First-principles data

At the DFT-r2SCAN level, Pr6Fe13Zn (space group I4/mcm) shows a Fe–Fe nearest-neighbor distance of 2.45 Å, a first-neighbor distance r(Pr–Fe) of 3.03 Å and a first-neighbor distance r(Pr–Zn) of 3.21 Å. At the EAM (force field) level, Ni7Al (space group I4/mmm) shows a cell volume per atom of 11 Å3/atom.